First-principles data

WC run on SnK4SiO6 (P21/m) (remark: doubtful: it includes the strain energy of another functional's geometry) finished: energy of mixing from K2SnO3 and K2SiO3 in the Pnma structure = 35.27 meV/atom